[SevenNet-0+D3(BJ) (machine-learned potential)] Hf2N2Se in P-3m1, #164: ΔE relative to P63/mmc = 1.17 meV per atom